Calculated properties

Calculations on K2AgZnBr5 (space group Cmc21) with r2SCAN+rVV10 yield a n(Br 4p) per atom summed over filled states of 5.7 and a barycentre of the filled part of the Br 4p band referenced to the valence band edge Ev of -2.27 eV.

Calculations on SrCa3O4 (space group Pm-3m) with full matrix elements in PBEsol, on HSE06's bands yield an electron mobility calculated with full electron–phonon matrix elements of 51 cm²/(V s).

Calculations on a Sn atom occupying an In lattice site (Sn(In)) in Cu2In2TeS3 (space group C2) with r2SCAN with HSE06 band edges yield a zero-phonon line (ZPL) for hole capture at q = 0 of 0.85 eV, a lattice relaxation energy for hole capture by the 0 charge state of 0.37 eV, a mean phonon energy ħω for hole capture at q = 0 of 17 meV, a Huang–Rhys factor S (lower bound, hole capture, q = 0) of 21.9, a classical barrier for nonradiative hole capture in charge state 0 of 0.16 eV and a PL peak position for radiative hole capture by the 0 charge state of 0.49 eV.

With r2SCAN+rVV10, we obtain for 24R-silicon carbide an E_f of -0.32 eV/atom. When SiC (phase not stated) is measured, the formation enthalpy is -65 kJ/mol (298 K).

Calculations on C20H28N2O4 (space group P-1) with r2SCAN+rVV10 yield a n(C 2p) per atom summed over filled states of 2.8, a barycentre of the filled part of the C 2p band referenced to the valence band edge Ev of -4.91 eV, a n(H 1s) per atom summed over filled states of 0.6, a barycentre of the filled part of the H 1s band referenced to the valence band edge Ev of -5.87 eV, a n(O 2p) per atom summed over filled states of 4.7 and a barycentre of the filled part of the O 2p band referenced to the valence band edge Ev of -2.77 eV.

Calculations on Ag10Si4O13 (space group P-1) with r2SCAN yield an elastic constant C11 of 110 GPa, an elastic constant C12 of 72.5 GPa, an elastic constant C13 of 65.5 GPa, an elastic constant C22 of 81.8 GPa, an elastic constant C23 of 55.5 GPa and an elastic constant C33 of 113 GPa.

With r2SCAN, we obtain for ZrTi2Al4 (space group I4/mmm) an E_f of -0.48 eV/atom.

Calculations on interstitial S in hexagonal Ga2S3 (space group P61) with HSE06 yield a (2+/1+) defect level above the top of the valence band of 0.60 eV, a (2+/1+) defect level below the bottom of the conduction band of 2.33 eV, a (1+/0) defect level above the top of the valence band of 0.66 eV, a (1+/0) defect level below the bottom of the conduction band of 2.27 eV, a (0/2-) defect level above the top of the valence band of 2.06 eV and a (0/2-) defect level below the bottom of the conduction band of 0.87 eV.

Calculations on CuGaSnSe4 (space group I-4) with r2SCAN+rVV10 yield a hull distance of 12 meV per atom, a cohesive energy (E_coh) of 3.56 eV/atom, a D_calc of 5.49 g/cm^3 and a formation energy with SOC of -0.496 eV/atom. Experiment gives CuGaSnSe4 (tetragonal) a density of 5.42 g/cm³ (calculated from X-ray cell).

Calculations on La6Cu5GaAl18 (space group P4mm) with r2SCAN yield a bulk modulus B0 of 84 GPa.

Calculations on Co4ZrTaSi4 (space group Cmmm) (+1.6% biaxial strain in the (001) plane, other dimensions held) with PBEsol (remark: without LO-TO splitting) yield a maximum zone-center phonon frequency (no LO-TO splitting) of 517 1/cm.

With r2SCAN, we obtain for Y6PS5 (space group C2/m) a ħω_p (intraband, unscreened) of 4.97 eV, a minimum unscreened ħω_p over polarizations of 4.65 eV, a lowest plasmon energy of 2.59 eV, an optical transparency window width ΔE above the plasmon of 0.14 eV, a −ε1/ε2 at 633 nm of 3.6 and a total solar absorptance of an opaque surface of 28 %.